Computed values

* ZrW2 [#194]: r2SCAN meta-GGA cell volume V (12 atoms) 222.4 Å³, volume per atom 18.53 Å³
* YNi4Al8 [I4/mmm]: PET-OMat-S (machine-learned potential) cell volume V (26 atoms) 374.7 Å³
* RbAu3Se2 [#164]: mBEEF cell volume V (Z = 1) 190.8 Å³, volume per atom 31.81 Å³
* HfMo5N6 [#187]: PET-MAD-S 1.6 (machine-learned potential) cell volume V (12 atoms) 122.8 Å³, volume per atom 10.24 Å³
* Zr8Mo4CN3 [P-3m1]: r2SCAN meta-GGA cell volume V (Z = 1) 257.3 Å³, volume per atom 16.08 Å³
* scheelite-type YVO4: r2SCAN meta-GGA cell volume V 283.2 Å³, number of formula units Z 4
* 1T-SnSe2 [#164]: PBE+D3(BJ) cell volume V 76.70 Å³, number of atoms in the cell 3, volume per atom 25.57 Å³
* RuCu3Al4 [Cmmm]: HSE12s+SOC cell volume V 210.6 Å³, number of atoms in the cell 16